In the lab, GaO(OH) (Pnma) shows a refractive index of 1.827 (at 589 nm) and a refractive index of 1.84 (orthorhombic, single value). r²SCAN shifted to the HSE06 gap gives diaspore-type gallium oxyhydroxide a n<sub>a</sub>(589 nm) of 1.82, a n (E ∥ b, λ = 589 nm) of 1.82 and an index of refraction for c-polarized light (589 nm) of 1.83.